Simulation summary

DFT (r2SCAN) run on LiRuO₃ (#161) finished: cell volume V (hexagonal axes, 30 atoms) = 288.3 Å³
DFT (r2SCAN) run on antiperovskite Mn₄N (#221) finished: volume of the unit cell = 63.51 Å³, number of atoms in the cell = 5, volume per atom = 12.70 Å³